Task: estimate the r²SCAN result for Co2Ni5Rh5 (C2/m, #12).
Answer: mean Bader effective charge QB of Co 0.33 e, mean Bader effective charge QB of Ni 0.13 e and mean Bader effective charge QB of Rh -0.26 e

Task: estimate the r²SCAN result for Mg3Ag5 (Cmmm).
Answer: mean Bader effective charge QB of Mg 1.56 e and mean Bader effective charge QB of Ag -0.93 e

Q: What does r²SCAN give for RuRh3Pt4 (C2/m, #12)?
A: The mean Bader effective charge QB of Ru is 0.33 e, the mean Bader effective charge QB of Rh is 0.11 e and the mean Bader effective charge QB of Pt is -0.16 e.

Task: estimate the r2SCAN+rVV10 result for K5PaS5 (C2/m, #12).
Answer: mean Bader effective charge QB of K 0.80 e, mean Bader effective charge QB of Pa 2.37 e and mean Bader effective charge QB of S -1.27 e

Task: estimate the r2SCAN+rVV10 result for SrSe4Br6 (P-1).
Answer: mean Bader effective charge QB of Sr 1.59 e, mean Bader effective charge QB of Se 0.31 e and mean Bader effective charge QB of Br -0.47 e

Q: What does r²SCAN give for Na3H2F (C2/c)?
A: The mean Bader effective charge QB of Na is 0.85 e, the mean Bader effective charge QB of H is -0.81 e and the mean Bader effective charge QB of F is -0.92 e.

Q: What does r²SCAN give for Ta3VMo4 (P4/mmm, #123)?
A: The mean Bader effective charge QB of Ta is 0.55 e, the mean Bader effective charge QB of V is 0.67 e and the mean Bader effective charge QB of Mo is -0.58 e.

Q: What does r²SCAN give for La2IrAu3Al4 (P-4m2, #115)?
A: The mean Bader effective charge QB of La is 1.61 e, the mean Bader effective charge QB of Ir is -2.24 e, the mean Bader effective charge QB of Au is -2.54 e and the mean Bader effective charge QB of Al is 1.66 e.

Q: What does r²SCAN give for ordered ScIn0.25Ga0.75 (Pmm2, #25)?
A: The mean Bader effective charge QB of Sc is 1.49 e, the mean Bader effective charge QB of In is -1.47 e and the mean Bader effective charge QB of Ga is -1.50 e.

Task: estimate the r2SCAN+rVV10 result for IrSCl (P3m1, #156).
Answer: mean Bader effective charge QB of Ir 0.66 e, mean Bader effective charge QB of S -0.21 e and mean Bader effective charge QB of Cl -0.45 e

Q: What does r²SCAN give for Y2Mo4Ga3C3 (C2/c)?
A: The mean Bader effective charge QB of Y is 1.64 e, the mean Bader effective charge QB of Mo is 0.83 e, the mean Bader effective charge QB of Ga is -0.63 e and the mean Bader effective charge QB of C is -1.57 e.

Q: What does r²SCAN give for CaPt4P2 (P4_2/mnm, #136)?
A: The mean Bader effective charge QB of Ca is 1.44 e, the mean Bader effective charge QB of Pt is -0.35 e and the mean Bader effective charge QB of P is -0.01 e.